First-principles data

## K2Li2ZrSe4 [C2/m]
HSE06 hybrid DFT results
calculated band gap: 1.67 eV

## TiNb4Te2S6 [P63/mmc]
r2SCAN meta-GGA results
ΔE vs. competing phases: 40 meV per atom
density of states at the Fermi energy: 0.34 per eV per atom

## MgSc2Au4In, (11-20) surface slab, approximately 12 Å thick, {110} in cubic notation, with tin replacing the outermost indium
optPBE-vdW results
electronic density of states near the Fermi level (within about 0.2 eV): 0.559 states/eV per atom

## YNi2(111)/BaMg2Sb2(0001) stack
r2SCAN+rVV10 results
d_min (film–substrate): 2.48 Å
interface dipole Δ: 0.40 eV

## KAlTi2O6 [C2/c]
HSE06 hybrid DFT results
calculated minimum direct band gap: 5.06 eV
calculated E_g (with SOC): 5.03 eV

## K2CdO2 [Pbcn], K vacancy
r2SCAN with HSE06 band edges results
remark: further charges may be stable
photoluminescence linewidth at 300 K for recombination of a conduction-band electron with the defect in charge state 0: 0.48 eV

## Sc2S [P-3m1], +1.2% strain applied along the [1-100] axis
r2SCAN meta-GGA results
electronic density of states near the Fermi level (within about 0.2 eV): 1.004 states/eV per atom
Fermi-surface average of v_F: 2.407 10⁵ m/s
ΔE vs. the undeformed cell: 1.006 meV per atom
uniaxial normal stress (compression negative): 1.232 GPa

## BaLaNiNbO6 [P1]
r2SCAN+U shifted to the HSE06 gap results
static refractive index n(0): 2.17
ε_∞: 4.71
index of refraction at 589 nm: 2.23
long-wavelength birefringence: 0.029
birefringence (λ = 589 nm): 0.030
Abbe value: 29

## C6H5NO3 [P21/m], at 2 GPa
HSE06+D3 results
effective mass of electrons: 1.95 m_0

## HfGe4 [Pmma], spin-restricted
r2SCAN+rVV10 results
cell volume per atom: 19.6 Å³/atom

## Bi2P3N7 [P-421m]
r2SCAN meta-GGA results
ρ_calc: 6.92 g/cm3
ΔE vs. competing phases: 47 meV per atom
atomisation energy per atom: 4.26 eV/atom

## Pm-3m NiAl(110) on Pm-3m SrTiO3(110)
r2SCAN+rVV10 results
d_min (film–substrate): 1.81 Å
interface dipole Δ: 0.832 eV

## CsCl-type CoSi [Pm-3m], -2.25% biaxial strain in the (001) plane
DFT-LDA results
lowest optical-branch frequency at the BZ center (negative for an imaginary mode): 272.4 cm⁻¹

## C15H11Br2N3Zn [C2/c]
r2SCAN+rVV10 results
closest C–H contact distance: 1.08 Å
closest C–N contact distance: 1.33 Å
closest Zn–N contact distance: 2.09 Å
closest Zn–Br contact distance: 2.42 Å

## Ti6IrBi [Pm-3]
r2SCAN meta-GGA results
titanium electric field gradient (V_zz): -4.90 ×10²¹ V/m²
titanium electric field gradient (EFG) asymmetry parameter: 0.08
absolute value of eQV_zz/h at the titanium nucleus: 29.2 MHz
highest-frequency Ti NQR line: 6.26 MHz

## SrBi2Ta2O9(100)/HfSe3(001) stack
r2SCAN+rVV10 results
d_min (film–substrate): 3.11 Å

## Sc6IrAl3 [P21/m]
r2SCAN meta-GGA results
magnetic moment: 0.00 μB per atom

## KLaTi2O6 [C2/m], +2% strain applied along the [010] axis
HSE06+BSE results
remark: doubtful
binding energy E_b of the lowest-energy direct exciton: 1.310 eV
E_opt (first bright exciton): 3.914 eV
real part of the complex refractive index at 589 nm with excitonic effects: 1.976

## hexagonal close-packed tin
DFT (PBEsol) results
bulk elastic modulus: 56 GPa
experimental value: Sn (I41/amd): bulk modulus 58.2 GPa (cast)

## Ti2Mn2RuIrSi2 [P-4m2]
r2SCAN meta-GGA results
mean imaginary part of the interband dielectric function from 800 to 2500 nm: 5.0

## PbI2(0001) [4H polytype] covered by Ag2BaGeS4(100)
r2SCAN+rVV10 with HSE06 band edges results
valence band step from PbI2 to Ag2BaGeS4: 1.17 eV
conduction band step from PbI2 to Ag2BaGeS4: 0.595 eV

## HfTaN [P4/nmm]
PBEsol + SOC results
electron-phonon resistivity at 300 K: 24.0 uOhm cm

## La6TeSe3S2 [C2/m]
r2SCAN+rVV10 results
DOS at E_F with SOC: 0.58 per eV per atom

## CaAl2Ge2 [P-3m1], conduction electrons
r2SCAN + SOC results
remark: The undoped crystal's own electrons and holes change the coefficient by 10 μV/K or more up to 10²⁰ per cm³ at 300 K, up to 10²⁰ at 600 K and up to 10²⁰ at 900 K, and the second set's often at heavier doping and lower temperature too. Those values hang on the overlap, and on giving electrons and holes the same relaxation time. r2SCAN can close a real gap. HSE06 gives these bands no gap
900 K Seebeck coefficient when doped to 1e+18 carriers per cubic centimeter: -68 μV/K
900 K Seebeck coefficient when doped to 1e+19 carriers per cubic centimeter: -71 μV/K
900 K Seebeck coefficient when doped to 1e+20 carriers per cubic centimeter: -89 μV/K
900 K Seebeck coefficient when doped to 1e+21 carriers per cubic centimeter: -80 μV/K

## BaSr4Ca [P4/mmm]
r2SCAN meta-GGA results
barium electric field gradient (EFG) asymmetry parameter: 0.00
calcium electric field gradient (EFG) asymmetry parameter: 0.00

## InBr2 (indium dibromide) [Pnna]
r2SCAN and r2SCAN+rVV10 results
ε_s: 12.8

## La2W3O12 [C2/c], at 600 K
r2SCAN meta-GGA results
upper cut-off frequency enclosing 50% of the integrated spectral thermal conductivity κ(ω): 41 cm⁻¹
upper cut-off frequency enclosing 90% of the integrated spectral thermal conductivity κ(ω): 652 cm⁻¹

## Na2AcAlH8 [P2/m]
r2SCAN meta-GGA results
sodium electric field gradient (V_zz): -1.03 ×10²¹ V/m²
sodium electric field gradient (EFG) asymmetry parameter: 0.28
absolute value of eQV_zz/h at the sodium nucleus: 2.60 MHz
highest-frequency Na NQR line: 1.32 MHz
actinium electric field gradient (V_zz): 30.5 ×10²¹ V/m²
actinium electric field gradient (EFG) asymmetry parameter: 0.65

## Ca3In2NpN6 [C2/m]
r2SCAN meta-GGA results
electron density-of-states effective mass: 4.0 m_0
effective density of states at the conduction band edge at 300 K: 2e+20 per cm³
CB1–CB2 separation within the CBM spin channel: 0.01 eV
hole mass: 6.2 m_0
hole density-of-states effective mass: 11 m_0
N_v at 300 K: 8.9e+20 per cm³

## Ag3PTe4 [Pmn21], conduction electrons
HSE06 + SOC results
maximum PF/τ at 300 K: 7.5 ×10¹⁰ W/(m K² s)
maximum PF/τ at 600 K: 20 ×10¹⁰ W/(m K² s)
maximum PF/τ at 900 K: 28 ×10¹⁰ W/(m K² s)

## Fe2Ir [C2/m]
DFT (PBEsol) results
remark: doubtful: it relaxed to a cell whose proportions differ from the given one's by over 8%
bulk elastic modulus: 188 GPa

## YBi2Cu2O4Se2 [I4/mmm]
r2SCAN+rVV10 results
linear strain along a (%) per 1% increase in volume: 0.20
percentage change in lattice constant c for a volume change of 1%: 0.61